DFT results

Compound, Space group, Method, Remark, Result
Sc2TeS2, Immm, r2SCAN, -, volume of the unit cell (10 atoms) 252.0 Å³
Cu2Sb-type AlGeMn, -, r2SCAN, doubtful, conventional cell volume 89.01 Å³; number of formula units Z 2; volume per atom 14.83 Å³
Co2SSb2Te, #4, PBEsol, -, unit-cell volume 222.1 Å³; number of formula units Z 2
BaIrAlO6, P312, SevenNet-l3i5 (machine-learned potential), -, cell volume (Z = 1) 132.4 Å³
Ge2SeTe, Cm, r2SCAN, -, cell volume (8 atoms) 206.5 Å³
LiPt5, #123, PBEsol, -, unit cell volume (6 atoms) 86.87 Å³
F2HfO3Te, #2, r²SCAN+rVV10, -, unit-cell volume 224.7 Å³; number of formula units Z 2
Ag2Cu7, #139, r2SCAN, -, conventional cell volume 230.0 Å³; number of formula units Z 2
rhombohedral F3Sc, #167, PET-OMat-S (machine-learned potential), -, cell volume (hexagonal axes) 403.8 Å³; number of atoms in the cell 24
CsLaMnCl6, P312, r²SCAN+U+rVV10, -, volume of the conventional unit cell 315.6 Å³; number of atoms in the cell 9
Mo2Nb3Ru, #123, HSE06, -, unit-cell volume (Z = 1) 97.08 Å³
C3Si2Sn, #44, rev-vdW-DF2, -, unit-cell volume 171.3 Å³; number of formula units Z 2
PrScSi, #139, PBEsol, -, unit cell volume (Z = 4) 275.7 Å³
PbSnTi4, #38, r2SCAN, -, unit cell volume (Z = 2) 223.2 Å³; volume per atom 18.60 Å³
Ruddlesden-Popper Ba2ZrO4, I4/mmm, PBEsol, doubtful, unit cell volume (Z = 2) 233.0 Å³
Al2AsSb, #31, PBE, -, unit cell volume 214.6 Å³; number of atoms in the cell 8
MAX-phase GaNV2, -, r2SCAN, -, unit cell volume 92.20 Å³; number of atoms in the cell 8
Zn2STe, P3m1, Stillinger-Weber (force field), -, cell volume 97.13 Å³; number of atoms in the cell 4
NiSn2Zn, #164, PBE, -, unit cell volume 79.01 Å³; number of atoms in the cell 4
AgAsBiLiO6, #146, SevenNet-0 (machine-learned potential), -, unit cell volume (hexagonal axes) 407.7 Å³; number of formula units Z 3
MgS3Zn2, #71, MACE-MPA-0 (machine-learned potential), -, unit-cell volume (Z = 2) 202.8 Å³
Rb2HfBr4I2, C2/m, CAM-B3LYP, -, cell volume 739.1 Å³; number of formula units Z 2
As6Ga5Si9, #115, r2SCAN, -, cell volume V 430.4 Å³; number of formula units Z 1
SrMg30B42, P-62m, r2SCAN, -, unit-cell volume (73 atoms) 878.2 Å³
hcp Co, P63/mmc, WC, -, unit cell volume (2 atoms) 20.66 Å³
As2InP4Se12Tl, #1, MACE-MPA-0 (machine-learned potential), -, unit cell volume (Z = 1) 609.5 Å³; volume per atom 30.47 Å³
FeNi2Pt2, #12, r2SCAN, -, cell volume V 130.6 Å³; number of formula units Z 2
Ag2Fe5NiPt2, #25, PBEsol, -, unit cell volume (Z = 1) 132.4 Å³
Ca2IN, #166, r²SCAN+rVV10, -, unit cell volume (hexagonal axes) 269.2 Å³; number of formula units Z 3; volume per atom 22.43 Å³
PtRu3, #187, PBEsol, -, cell volume V (4 atoms) 55.08 Å³; volume per atom 13.77 Å³
MnPd2Y, #225, r2SCAN, -, unit-cell volume 293.6 Å³; number of formula units Z 4
Cs2Cu2Te4Zr, #21, r2SCAN, -, volume of the unit cell 616.0 Å³; number of atoms in the cell 18